Computed values

With r2SCAN, we obtain for F11Hf2LiMn (space group Cm) (remark: another spin order may be lower) a total magnetic moment per formula unit of 5.00 μB.

Calculations on Fe4Pd2PtRh2 (space group C2/m) with r2SCAN yield a net magnetic moment of 15.53 μB per formula unit.

Calculations on BiLi3 (space group R3m) with PBE yield a total magnetic moment of 0.00 μB per formula unit.

Calculations on AlNdO12Pb2SrTi3 (space group C2/c) with r2SCAN (remark: 4f moments left out) yield a net magnetic moment of 0.00 μB per formula unit.

With r2SCAN, we obtain for B4Li7NiPd12 (space group R3) (remark: the magnetic order is undecided) a total magnetic moment per formula unit of 0.00 μB.

Calculations on AsGaSZn (space group R3m) with HSE06 yield a magnetic moment of 0.00 μB per formula unit.

Calculations on O4VZr (space group I41/a) with r2SCAN yield a magnetic moment of 1.00 μB per formula unit.

Calculations on Sr2FeAuP2 (space group P-6m2) with MGGAC (remark: not the ground state) yield a total magnetic moment of 3.06 μB/formula unit.